{"compound": "ordered CaTe0.5Se0.5", "space_group": "P4/mmm", "method": "HSE06", "remark": "doubtful: it includes the strain energy of another functional's geometry", "relative energy E_rel (reference: P4/nmm ordering) [meV per atom]": 2.223}